DFT results

r²SCAN run on tetragonal Sr4MgFe2O6S2 in No. 115 finished: mass-specific isochoric heat capacity at 298 K = 0.494 J g⁻¹ K⁻¹
r2SCAN+rVV10 run on Cs3TaS4 in Pnma finished: mass-specific isochoric heat capacity at 298 K = 0.263 J g⁻¹ K⁻¹
r2SCAN+rVV10 run on triclinic BaBi2F12 in No. 2 finished: mass-specific isochoric heat capacity at 298 K = 0.406 J g⁻¹ K⁻¹
r2SCAN+U run on triclinic MgW4O12 in No. 1 finished: mass-specific isochoric heat capacity at 298 K = 0.331 J g⁻¹ K⁻¹